First-principles data

| formula | space group | method | G [GPa] | Young's modulus of elasticity [GPa] | Poisson's ratio (μ) | theoretical density [g/cm³] | incompressibility K [GPa] | universal anisotropy index (5G_V/GR + KV/KR − 6) | measured |
|---|---|---|---|---|---|---|---|---|---|
| orthorhombic palladium disulfide | Pbca, #61 | r²SCAN+rVV10 | 26.9 | 69.0 | 0.28 | 4.95 | 35.6 | 13 | density = 4.91 g/cm³ |